Compound & Symmetry & Case & Functional & Remark & Electron effective mass [m_e] & observed \\
\hline
triclinic Ac₂CdOsO₈ & P1̄ & - & r²SCAN & - & 1.50 & - \\
orthorhombic H₂S & Pbcm & - & r2SCAN+rVV10 & - & 0.65 & - \\
hexagonal LiAcOsH₆ & P6̄m2 & - & r²SCAN & - & 1.10 & - \\
monoclinic C₇H₃IN₄ & P2₁ & pressurized to 1.5 GPa & HSE06+D3(BJ) & doubtful & 4.19 & - \\
triclinic C₂₂H₁₈ & P1̄ & - & r2SCAN+rVV10 & - & 2.30 & - \\
Mo2O3(PO4)2 & P21/m & - & r²SCAN & - & 7.80 & - \\
C6H9N3S2 & P21 & - & HSE12s & - & 1.67 & - \\
tetragonal MgAl₂SiN₄ & I4̄2m & - & r²SCAN & - & 0.40 & - \\
CsErMnBr6 & P312 & - & r2SCAN+U+rVV10 & - & 3.40 & - \\
trigonal CdZrN₂ & P3m1 & - & rSCAN & - & 0.26 & - \\
C6H8Cl2N2Pd & P2/c & - & r2SCAN+rVV10 & - & 2.00 & - \\
orthorhombic Mg₃Sn₅O₈ & Cmm2 & - & HLE17 & - & 0.86 & - \\
monoclinic Li₃Mg₂TaO₆ & C2/m & - & r²SCAN & - & 1.60 & - \\
rhombohedral Ba₃Bi(BO₃)₃ & R3̄ & - & r²SCAN & - & 2.60 & - \\
hexagonal Fr₃OI & P6₃/mmc & - & r2SCAN+D3(BJ)-ATM & - & 0.27 & - \\
K4V2O5S2 & C2/m & - & r²SCAN & - & 2.30 & - \\
hexagonal Rb₆ZnS₄ & P6₃mc & - & r2SCAN+rVV10 & - & 0.43 & - \\
tetragonal NbO(AsO₄) & P4/n & - & r²SCAN & - & 0.81 & - \\
monoclinic SnTiO₃ & P2₁/m & - & PBEsol & - & 3.64 & - \\
rhombohedral SrAlInSnO₆ & R3 & - & r²SCAN & - & 0.37 & - \\
orthorhombic Cd₅ZnS₄Se₂ & Pmm2 & - & r²SCAN & - & 0.14 & - \\
moissanite-6H (SiC) & - & - & r²SCAN & - & 0.50 & electron mass = 0.69 m_e (6H) \\
monoclinic CsAgPuCl₅ & C2/c & - & r2SCAN+rVV10 & - & 23.00 & - \\
rhombohedral BeS & R3m & - & r²SCAN & - & 0.60 & - \\